compound & space group & theory & average silver spin moment with its induced spin polarisation included [Bohr magnetons] \\
\hline
V$_2$AgO$_6$ & C2/c & DFT (r2SCAN) & 0.81 \\